First-principles data

| Crystal | Space group | Functional | Result |
|---|---|---|---|
| orthorhombic CrO2 | Pbcn | r²SCAN+U | conventional cell volume (12 atoms) 112.6 Å³; volume per atom 9.380 Å³ |
| orthorhombic BaSrZn2O2S2 | Amm2 | PBEsol | unit-cell volume 288.0 Å³; number of formula units Z 2 |
| BaCaSnO4 | Cmc21 | GAM | unit cell volume (28 atoms) 444.6 Å³ |
| cubic Cs2GeF6 | Fm-3m | PET-MAD-S 1.6+D3(BJ) (machine-learned potential) | cell volume V (Z = 4) 707.7 Å³; volume per atom 19.66 Å³ |
| HgZn3S3Te | R3m | PET-OMat-S (machine-learned potential) | conventional cell volume (hexagonal axes) 568.0 Å³; number of formula units Z 3 |
| rhombohedral Hf6TaC4N3 | R3m | PBEsol | volume of the conventional unit cell (hexagonal axes, Z = 3) 491.9 Å³ |
| orthorhombic MgGeN2 | - | r²SCAN+rVV10 | volume of the unit cell 186.7 Å³; number of formula units Z 4 |
| hexagonal Th6Sn2As | P-62m | r2SCAN | unit cell volume (9 atoms) 273.2 Å³ |
| orthorhombic TiC2O6 | C222 | PBE | unit cell volume 209.2 Å³; number of atoms in the cell 18 |
| tetragonal Ta2Ir2GaAs | I-42d | HSE06 | unit cell volume 427.0 Å³; number of formula units Z 4 |
| monoclinic La5N4As | C2/m | PBEsol | cell volume (Z = 2) 407.3 Å³ |
| monoclinic Ca2CuF8 | C2/m | r2SCAN | conventional cell volume 282.9 Å³; number of atoms in the cell 22 |
| Tb4NiZn | F-43m | PBE | cell volume 2372 Å³; number of atoms in the cell 96; volume per atom 24.71 Å³ |
| tetragonal K3Nb2O6 | I4/mmm | r2SCAN | unit cell volume (22 atoms) 345.8 Å³ |
| tetragonal SnSi2 | I4/mmm | PBE | unit cell volume 118.2 Å³; number of atoms in the cell 6 |
| 6R-CaSi2 | R-3m | r2SCAN | volume of the unit cell (hexagonal axes, 18 atoms) 393.7 Å³; volume per atom 21.87 Å³ |